DFT results

At the OFR2 level, neutral v_{Ag} (site 2 of 2) in Ag₂SbSn (P2₁/m) (32-atom supercell) shows a density of states within about 0.4 eV of the Fermi level of 0.382 states/eV per atom.
According to r2SCAN with HSE06 band edges, F_{O} in O₂Zr (Pca2₁) (Wyckoff site 4a, (x, y, z) = (0.13, 0.43, 0.36), atomic chemical potentials minimizing the defect formation energy) (remark: further charges may be stable) has a formation energy with Fermi level at valence band top (charge +1) of -4.30 eV and a formation energy with Fermi level at valence band top (charge 0) of 0.61 eV.
According to EAM (force field), Au₅Cu₆Pt (001) (Immm) (17.7 Å thick film) has a surface energy of 1.29 J/m2.
According to r2SCAN+rVV10, C₁₅H₁₉ClN₂Pd (P-1) has an electron mass (at 4° from b) of 7.0 m_e and an electron mass (at 10° from the normal to the bc plane) of 38 m_e.
According to HSE06+SOC, holes in Sb2OSeS (C2/m) has a Seebeck coefficient at 900 K (doping 1e+18 per cm³) of 732 μV/K, a Seebeck coefficient at 900 K (doping 1e+19 per cm³) of 534 μV/K, a Seebeck coefficient at 900 K (doping 1e+20 per cm³) of 337 μV/K and a Seebeck coefficient at 900 K (doping 1e+21 per cm³) of 147 μV/K.
According to r2SCAN+U, HNi₂O₆Te (P1) has an energy above hull of 80 meV/atom, a density of 5.48 g/cm³ and a formation energy with spin-orbit coupling of -1.075 eV/atom.
At the r²SCAN level, In₃Y₄ (R-3) shows a density of 6.04 g/cm³, an energy above competing phases of 55 meV/atom, a cohesive energy of 3.93 eV/atom and a states at Fermi level of 0.74 per eV per atom.
At the r²SCAN level, Gd₅Pt₃ (P6₃/mcm) shows a sizes of spin moments (with spin-orbit coupling, Gd) of 7.17 μB and a net spin moment (with spin-orbit coupling) of 37.74 μB per formula unit.
At the r²SCAN level, InMg₈Ni₂ (C2/m) shows a states at the Fermi level per eV per atom of its element (Ni 3d) of 0.30, a states at the Fermi level per eV per atom of its element (In 5s) of 0.060 and a states at the Fermi level per eV per atom of its element (In 5p) of 0.58.
At the r2SCAN+rVV10 with HSE06 band edges level, C on N's site in ThNI (P4/nmm) (remark: further charges may be stable) shows a zero phonon line (electron capture at charge 0) of 2.44 eV, a relaxation energy (electron capture at charge 0) of 0.47 eV, a mean phonon energy (electron capture at charge 0) of 46 meV, a lower bound on the Huang Rhys factor (electron capture at charge 0) of 10.2, a classical barrier to nonradiative capture (electron capture at charge 0) of 2.06 eV and an emission peak if radiative (electron capture at charge 0) of 1.97 eV.
At the LDA level, F₂OTa (P4/mmm) shows a computed band gap of 0.00 eV.
At the HSE level, Br₆DyLiRb₂ (Fm-3m) shows an electronic permittivity of 3.05, a refractive index of 1.75, a birefringence of 0.000, a reflectance below the gap of 0.074 and an electronic polarisability of 30.9 Å³ per formula unit.
At the r2SCAN+SOC level, electrons in the conduction band of AsGaGeSe (P3m1) (remark: The undoped crystal's own electrons and holes change the coefficient by 10 μV/K or more up to 10¹⁸ per cm³ at 900 K, and the second set's often at heavier doping and lower temperature too. Those values hang on the gap, and on giving electrons and holes the same relaxation time. r2SCAN usually makes a gap too narrow. HSE06 gives these bands a gap of 1.10 eV) shows a highest power factor over relaxation time (with a coefficient of at least 100 microvolt per K, 300 K) of 18 ×10¹⁰ W/(m K² s).
At the HSE level, Be2Si2PAs3 (C2) shows a computed band gap of 1.58 eV.
According to r2SCAN+U, F₅O₇V₆ (P1) has an energy above hull of 28 meV/atom and a density of 4.41 g/cm³.
According to r2SCAN+rVV10, melt-quenched amorphous Si-Al-Mg-O (cation ratio Si:Al:Mg = 49:34:17) (remark: a learned potential made the glass; this method failed its lab check; its conductivities tend to be low) has a Allen-Feldman thermal conductivity (600 K) of 1.29 W/(m K).